- Cs2KRhCl6 (space group Fm-3m, no. 225): TASK CBM effective mass 1.50 mₑ
- Rb2CaMnBr6 (space group R-3, no. 148): r²SCAN+U+rVV10 average Bader volume per Rb atom 30.0 Å3, average Bader volume per Ca atom 13.3 Å3, average Bader volume per Mn atom 12.0 Å3, average Bader volume per Br atom 39.6 Å3
- CrCo2Zn (space group P4/mmm, no. 123): r2SCAN ΔH_f 0.11 eV per atom
- Zr2Se (space group Pnnm), at 300 K: r2SCAN (remark: metallic, and in good metals electrons carry most of the heat; the lattice part leaves out scattering by electrons, so may be too high) a-axis lattice thermal conductivity 4.2 W/mK, κ_L,b 4.0 W/mK, c-axis lattice thermal conductivity 9.1 W/mK
- Sr2YRhO6 (space group P2_1/c, no. 14): r2SCAN bulk modulus B_0 148 GPa
- hexagonal InGaO3(10-12) with a NaCl-type NdSb(100) overlayer: r²SCAN+rVV10 (remark: this method failed a lab check: work of separation) ideal work of separation (W_sep) 1.33 J/m2
- AgZn2Ga8 (space group C2/m, no. 12): r2SCAN Re ε_r at 633 nm wavelength -24, absorptive part ε_2 of the complex permittivity for 633 nm light 32
- CdSnSbP(101) surface (space group I2_12_12_1, no. 24): r²SCAN+rVV10 surface energy γ 0.61 J/m2